{"compound": "Co4AlB4", "space_group": "Immm", "method": "DFT (r2SCAN)", "formation energy from the elements [eV per atom]": -0.25}
{"compound": "tetragonal zirconium dihydride", "method": "PW91", "DOS within ~0.2 eV of EF [states/eV per atom]": 0.223, "average Fermi velocity [10⁵ m/s]": 4.122}
{"compound": "GaAl4As5", "space_group": "R3m", "method": "PBE+D3(BJ)", "me* [m0]": 0.09}
{"compound": "ThAuIn", "space_group": "P-62m", "method": "DFT (r2SCAN)", "calculated density [g/cm^3]": 12.23, "energy relative to the most stable decomposition products [meV per atom]": 47, "energy of cohesion [eV per atom]": 4.58, "D(EF) [per eV per atom]": 0.43}